DFT results

Compound, Symmetry, Case, Method, Remark, Result, measured
tetragonal ScZr₂NbO, P4/mmm, -, r²SCAN, -, density of states at the Fermi level 0.62 per eV per atom, -
1L ZrS₂ supported on Re (10-10), -, -, r2SCAN+rVV10 with HSE06 band edges, "the sheet didn't stay whole; this method failed a lab check: a barrier's change between two contacts, against spectra", electron barrier height 0.745 eV; hole barrier height 1.24 eV, -
monoclinic Ag₂CdGeTe₂Se₂, C2, negative charge carriers (e⁻), HSE06 + spin-orbit coupling, -, maximum PF/τ at 300 K with a Seebeck coefficient of at least 100 μV/K in magnitude 1.2 ×10¹⁰ W/(m K² s); maximum PF/τ at 600 K with a Seebeck coefficient of at least 100 μV/K in magnitude 3.3 ×10¹⁰ W/(m K² s); maximum PF/τ at 900 K with a Seebeck coefficient of at least 100 μV/K in magnitude 18 ×10¹⁰ W/(m K² s), -
Cs5BrCl4, I4/m, -, r2SCAN+rVV10, -, cesium 5p occupation number per atom 6.0; occupied Cs 5p band centre relative to the VBM -6.16 eV; bromine 4p occupation number per atom 5.8; occupied Br 4p band centre relative to the VBM -0.28 eV; chlorine 3p occupation number per atom 5.8; occupied Cl 3p band centre relative to the VBM -0.59 eV, -
Pt8CoAuZn6, Cmmm, -, PBEsol, doubtful: it relaxed to a cell whose proportions differ from the given one's by over 8%, N(E) within ~0.4 eV of E_F 0.503 states/eV per atom; spin polarization around the Fermi energy -35.01 %; maximum local spin moment 1.830 Bohr magnetons; enthalpy of mixing ΔH_mix from the I4/mmm end members Pt₄AuZn₃ and Pt₄CoZn₃ 14.96 meV/atom, -
Rb3UF8, I4/mmm, -, r2SCAN+U, -, total magnetic moment per atom 0.08 Bohr magnetons per atom, -
cubic Li₂IrIn, F-43m, -, PBEsol + spin-orbit coupling, -, (1/ρ)(dρ/dT) at 300 K 0.37 % per K; ρ(77 K) 1.7 uOhm cm; lowest 8 nm nanowire resistivity among the three axes at 300 K 26 uOhm cm; current-weighted average electron MFP ⟨ℓ⟩ at 300 K 13 nm; Drude relaxation time at 300 K 16 fs; electronic thermal conductivity κ_e at 300 K estimated using the Wiedemann-Franz law 79 W/m·K, -
rhombohedral In₃S₄, R-3m, -, r2SCAN+rVV10, "metallic, and in good metals electrons carry most of the heat", K/G 2.07; longitudinal sound velocity 3.81 km/s; shear sound velocity 2.06 km/s; mean sound velocity v_m 2.30 km/s; Debye temperature T_D 244 K; minimum lattice contribution to the thermal conductivity 0.56 W/m·K, -
monoclinic V₃O₅F, P2/m, -, HSE06, -, computed E_g 1.34 eV, -
orthorhombic Ag₃CrF₈, C222, -, r2SCAN+U, -, total magnetic moment per atom 0.00 Bohr magnetons per atom, -
SrLaPd2In4, Amm2, -, r²SCAN, -, "Drude plasma frequency 3.59 eV; Fermi velocity v_F (rms) 4.93 ×10⁵ m/s; figure of merit ρ_0λ 20.0 ×10⁻¹⁶ Ω m²; ħω_p,min 3.46 eV; largest principal value of ω_p 3.72 eV; ρλ product along the best axis 18.3 ×10⁻¹⁶ Ω m²", -
cubic MnCo₂Ge, Fm-3m, +0.8% isotropic strain within the (001) plane, HSE06, -, total magnetic moment per atom 1.34 Bohr magnetons per atom, "unstrained MnCo2Ge (L21, Fm-3m): saturation moment per atom = 1.28 μB (spontaneous magnetisation at 4.2 or 5 K)"